Calculated properties

With r²SCAN, we obtain for CoNiTe$_{2}$ in P$\bar{3}$m1, #164 a unit cell volume (4 atoms) of 71.00 Å³.
With MACE-MPA-0 (machine-learned potential), we obtain for zinc telluride a unit cell volume (Z = 4) of 238.9 Å³.
Calculations on Pd$_{16}$PbSi$_{15}$ in Cm, #8 with r²SCAN yield a unit cell volume (64 atoms) of 972.2 Å³ and a volume per atom of 15.19 Å³.
Calculations on Ba$_{2}$MnMoO$_{6}$ in Fm$\bar{3}$m, #225 with LDA (remark: doubtful) yield a unit cell volume of 484.5 Å³ and a number of atoms in the cell of 40.
Calculations on CuAsTe in P2$_{1}$/m, #11 with r²SCAN yield a unit cell volume (Z = 2) of 158.6 Å³.
Calculations on ZnInTe in I4/mmm, #139 with r²SCAN+rVV10 yield a unit cell volume (12 atoms) of 347.0 Å³.
Calculations on Cd$_{4}$MgSe$_{5}$ in I$\bar{4}$m2, #119 with PET-OMAD-S (machine-learned potential) yield a unit cell volume of 554.7 Å³ and a number of atoms in the cell of 20.
Calculations on Zn$_{2}$SiGePAs$_{3}$ in P1, #1 with HSE06 yield a unit cell volume of 171.7 Å³ and a number of atoms in the cell of 8.
With PBEsol, we obtain for ZrTa3Ge2 in I4mm a unit cell volume of 210.0 Å³, a number of formula units Z of 2 and a volume per atom of 17.50 Å³.
Calculations on PrY in R$\bar{3}$m, #166 with PET-OMat-S (machine-learned potential) (remark: not the ground state) yield a unit cell volume (hexagonal axes, Z = 3) of 204.7 Å³.
With r²SCAN, we obtain for GdFeSi2 in Cmcm a unit cell volume of 271.5 Å³ and a number of atoms in the cell of 16.
With r²SCAN, we obtain for HfZr$_{3}$Rh$_{2}$ in P4mm, #99 a unit cell volume of 114.5 Å³ and a number of formula units Z of 1.
Calculations on spinel CdGa2O4 in Fd-3m with r²SCAN yield a unit cell volume (Z = 8) of 645.0 Å³.
Calculations on CoPd$_{3}$Ni$_{3}$ in Imm2, #44 with PBEsol yield a unit cell volume (14 atoms) of 172.9 Å³.
With r²SCAN, we obtain for Sc6As2S in C2/m a unit cell volume of 365.8 Å³, a number of formula units Z of 2 and a volume per atom of 20.32 Å³.
With r²SCAN, we obtain for AuMg in P6$_{3}$/mmc, #194 a unit cell volume (4 atoms) of 82.37 Å³ and a volume per atom of 20.59 Å³.
With r²SCAN+U, we obtain for FeInO3 in R3m a unit cell volume (hexagonal axes) of 177.4 Å³ and a number of formula units Z of 3.
With r²SCAN+rVV10, we obtain for La$_{4}$Se$_{2}$Cl$_{3}$ in P$\bar{3}$m1, #164 a unit cell volume of 251.8 Å³, a number of formula units Z of 1 and a volume per atom of 27.98 Å³.
Calculations on C5H4N2S2 in P21/m with r²SCAN+D3(BJ) yield a unit cell volume of 307.7 Å³, a number of formula units Z of 2 and a volume per atom of 11.83 Å³.
With MACE-MPA-0 (machine-learned potential), we obtain for NaSeO4 in P-1 a unit cell volume of 182.0 Å³, a number of atoms in the cell of 12 and a volume per atom of 15.16 Å³.
Calculations on SbB$_{3}$N$_{4}$ in Pmm2, #25 with PBE+D3(BJ) yield a unit cell volume (Z = 1) of 104.8 Å³ and a volume per atom of 13.09 Å³.
With PET-MAD-S 1.6+D3(BJ) (machine-learned potential), we obtain for C4H12F4O2Se2Sn2 in P-1 a unit cell volume of 307.0 Å³, a number of formula units Z of 1 and a volume per atom of 11.81 Å³.
With PBEsol, we obtain for CePtSi in I4$_{1}$md, #109 a unit cell volume of 242.2 Å³ and a number of formula units Z of 4.
With MACE-MPA-0 (machine-learned potential), we obtain for Mn5Ga6 in Immm a unit cell volume (Z = 2) of 316.3 Å³.
Calculations on Zr$_{3}$Ti$_{3}$RuBi$_{2}$ in P$\bar{6}$2m, #189 with r²SCAN yield a unit cell volume (9 atoms) of 186.8 Å³ and a volume per atom of 20.75 Å³.
With r²SCAN, we obtain for Cs$_{2}$PbSnBi$_{2}$ in Pnma, #62 a unit cell volume of 1207 Å³ and a number of formula units Z of 4.
Calculations on Fe$_{7}$Al in I4/mmm, #139 with r²SCAN yield a unit cell volume (16 atoms) of 189.8 Å³.
Calculations on Cs$_{4}$GeCl$_{6}$ in R$\bar{3}$c, #167 with r²SCAN+rVV10 yield a unit cell volume (hexagonal axes) of 2335 Å³ and a number of atoms in the cell of 66.
With PET-OMat-S (machine-learned potential), we obtain for YBi$_{2}$O$_{4}$F in P4/mmm, #123 a unit cell volume (Z = 1) of 127.2 Å³.
With PET-OMAD-S (machine-learned potential), we obtain for rubidium tin tribromide in R$\bar{3}$c, #167 a unit cell volume (hexagonal axes) of 1100 Å³ and a number of atoms in the cell of 30.
Calculations on Pd$_{2}$AsTe$_{3}$ in P$\bar{3}$m1, #164 with r²SCAN yield a unit cell volume of 281.6 Å³, a number of formula units Z of 2 and a volume per atom of 23.47 Å³.
Calculations on LiGeN2 in Pna21 with HSE06 yield a unit cell volume (Z = 4) of 187.4 Å³ and a volume per atom of 11.71 Å³.